Computed values

| crystal | symmetry | theory | result |
|---|---|---|---|
| AlGe5Bi2 | P1 | r2SCAN+rVV10 | unit cell volume (Z = 10) 1978 Å³ |
| CrCo3 | Pmmm, orthorhombic | MACE-MPA-0 (machine-learned potential) | conventional cell volume (Z = 1) 43.17 Å³ |
| In2Al5As5Sb2 | R3m | GFN1-xTB (tight binding) | unit cell volume (hexagonal axes) 1018 Å³; number of atoms in the cell 42 |
| filled skutterudite SrRu4P12 | - | DFT (r2SCAN) | unit cell volume 528.7 Å³; number of atoms in the cell 34; volume per atom 15.55 Å³ |
| SrGaSi | P-6m2, hexagonal | DFT-PBE | volume of the conventional unit cell (3 atoms) 72.57 Å³; volume per atom 24.19 Å³ |
| Al2GaN3 | Immm, orthorhombic | DFT-PBEsol | cell volume 104.0 Å³; number of formula units Z 2 |
| B4PBiSb2 | R3m | DFT (LDA) | unit cell volume (hexagonal axes) 399.7 Å³; number of formula units Z 3; volume per atom 16.66 Å³ |
| RaSnSeS2 | Cmcm | HSE06+D3 | unit cell volume 527.8 Å³; number of atoms in the cell 20 |